r²SCAN predicts that NbMnCo2 (space group Fm-3m) has a net magnetic moment of 6.0 μB/formula unit.

r²SCAN predicts that monoclinic CaMg3O12Si4 (space group C2, monoclinic) has a net magnetic moment of 0.00 μB/formula unit.

r²SCAN predicts that Ti2GeSi3 (space group Pmmn) has a net magnetic moment of 0.00 μB/formula unit.

LDA predicts that trigonal AlCu2MnO4 (space group P-3m1, trigonal) (remark: another spin order may be lower) has a net magnetic moment of 2.26 μB/formula unit.

r²SCAN gives cubic Lu2NiS4 (space group Fd-3m, cubic) (remark: not the ground state) a net magnetic moment of 2.00 μB/formula unit.

r²SCAN gives rhombohedral KO8S2V (space group R-3, rhombohedral) a net magnetic moment of 2.00 μB/formula unit.

r²SCAN predicts that Ru3RhGe4 (space group R3) has a net magnetic moment of 0.99 μB/formula unit.

r²SCAN gives LiYGe (space group P-62m) a net magnetic moment of 0.00 μB/formula unit.

r2SCAN+rVV10 gives monoclinic Cl6TiV2 (space group C2/m, monoclinic) a net magnetic moment of 0.00 μB/formula unit.

r²SCAN gives trigonal AlLiTe2 (space group P3m1, trigonal) a net magnetic moment of 0.00 μB/formula unit.

r²SCAN predicts that Cu10MnPd(PO4)4 (space group P1) has a net magnetic moment of 0.00 μB/formula unit.

r2SCAN+rVV10 predicts that monoclinic Cu2HgS2SiTe2 (space group C2, monoclinic) has a net magnetic moment of 0.00 μB/formula unit.

r2SCAN+U predicts that Co2MnFe2TiO8 (space group C2/m) has a net magnetic moment of 1.00 μB/formula unit.

r2SCAN+D4 gives orthorhombic ClOV (space group Pmmn, orthorhombic) (remark: in its own antiferromagnetic order) a net magnetic moment of 0.00 μB/formula unit.

PBEsol gives tetragonal Co11Pb3Si2 (space group P4/mmm, tetragonal) (remark: another spin order may be lower) a net magnetic moment of 9.16 μB/formula unit.

r²SCAN gives rhombohedral Na2O6TeTi (space group R3, rhombohedral) a net magnetic moment of 0.00 μB/formula unit.